First-principles data

r²SCAN run on Mn2PdPt3 in Pmc21 finished: Mn 3d PDOS at EF (states/eV/Mn atom) = 0.14, Pd 4d PDOS at EF (states/eV/Pd atom) = 0.36, Pt 5d PDOS at EF (states/eV/Pt atom) = 0.48
r²SCAN run on Th3C2Br in P63/mmc finished: magnetic moment per atom = 0.00 μ_B/atom